| crystal | symmetry | functional | unit cell volume [Å³] | number of atoms in the cell |
|---|---|---|---|---|
| Ni₅Ag | Cmmm | PET-OMat-S (machine-learned potential) | 142.6 | 12 |